First-principles data

[r²SCAN+rVV10] tetragonal AgCuHgSnSe4 in I-4: cell volume = 414.6 Å³, number of formula units Z = 2